Computed values

crystal & symmetry & case & method & result \\
\hline
IrRhNaAs2 & No. 119 & element: Na & PET-MAD, harmonic, on a structure that the potential relaxed and DFT didn't & edge ratio ν_high/ν_low of the lowest-lying vibrational band gap predicted by an ML potential (1 for a gapless spectrum) 1.15; ZPE (MLIP) 28.1 meV/atom; harmonic lattice entropy at 298 K from ML force field phonons 185.0 J/(mol K); Na phonon band center (MLIP) 106 1/cm; average spring constant of sodium atoms from a machine-learned force field (MLFF) 16 N/m \\
KNa5Nb2O8 & Pm & - & PET-MAD, harmonic (on a structure that the potential relaxed and DFT didn't) & edge ratio ν_high/ν_low of the lowest-lying vibrational band gap predicted by an ML potential (1 for a gapless spectrum) 1.02; ZPE (MLIP) 56.4 meV/atom; harmonic lattice entropy at 298 K from ML force field phonons 392 J/(mol K); constant-volume heat capacity CV at 298 K (MLIP, harmonic approximation) 325 J/(mol K) \\